Calculated properties

Na2MnO3 (space group C2/m) by r2SCAN+rVV10 → volume of the conventional unit cell 243.4 Å³, number of atoms in the cell 24
TiCoCuNi (space group F-43m) by PET-OMat-S (machine-learned potential) → volume of the unit cell (16 atoms) 194.9 Å³, volume per atom 12.18 Å³